First-principles data

Task: estimate the r²SCAN result for Ti4Rh4Pt5 (I4/m, #87).
Answer: interband ε2 averaged over 800–2500 nm 51

Task: estimate the r²SCAN result for Ba4PtAg2 (C2/m, #12).
Answer: interband contribution to ε2 at 0.5 eV 35, interband contribution to ε2 at 0.75 eV 29, interband contribution to ε2 at 1 eV 27, interband contribution to ε2 at 1.25 eV 16, interband contribution to ε2 at 1.5 eV 15 and interband contribution to ε2 at 2 eV 11

Q: What does r²SCAN give for Sc6Se5S (C2/m, #12)?
A: The DOS at EF is 0.12 per eV per atom.

Q: What does AMSET without the carriers' screening of phonons (r²SCAN's bands fitted to HSE06's, with spin-orbit coupling) give for Sc2TeSe2 (Immm, #71)?
A: The fraction of hole scattering due to polar phonons in the pure crystal at 600 K is 98 %, the ratio of the maximum p-type power factor along the best axis to the worst-axis power factor at the same carrier concentration (AMSET, 600 K) is 6.2, the peak thermoelectric power factor (PF) for holes along the most favorable axis calculated with AMSET at 600 K is 12.2 μW/(cm K²), the σ (p = 10¹⁹ cm⁻³, 600 K, AMSET) is 61 S/cm and the μh (p = 10¹⁹ cm⁻³, 600 K, AMSET) is 38 cm²/(V s).